Task: estimate the DFT (r2SCAN) result for cubic ScCo2Al (space group Fm-3m).
Answer: permittivity at 633 nm (ε1) 4.4 and permittivity at 633 nm (ε2) 20

Task: estimate the DFT (r2SCAN) result for hexagonal Sr2Mg6Au3 (space group P-62m).
Answer: permittivity at 633 nm (ε1) -17 and permittivity at 633 nm (ε2) 8.4

Q: What does DFT (r2SCAN) give for hexagonal CuAs (space group P63/mmc)?
A: The permittivity at 633 nm (ε1) is -23 and the permittivity at 633 nm (ε2) is 16.

Task: estimate the DFT (r2SCAN) result for orthorhombic MgPd4In (space group Cmmm).
Answer: permittivity at 633 nm (ε1) -7.6 and permittivity at 633 nm (ε2) 12

Task: estimate the DFT (r2SCAN) result for tetragonal Mg5Pd4Ag (space group P4/mmm).
Answer: permittivity at 633 nm (ε1) -12 and permittivity at 633 nm (ε2) 5.7

Task: estimate the DFT (r2SCAN) result for Ca2Zn4GeSi3 (space group P-4m2).
Answer: permittivity at 633 nm (ε1) 14 and permittivity at 633 nm (ε2) 17

Task: estimate the DFT (r2SCAN) result for HfZr2TiO (space group P4/mmm).
Answer: permittivity at 633 nm (ε1) -0.34 and permittivity at 633 nm (ε2) 27

Task: estimate the DFT (r2SCAN) result for hexagonal ScPd3 (space group P63/mmc).
Answer: permittivity at 633 nm (ε1) 18 and permittivity at 633 nm (ε2) 21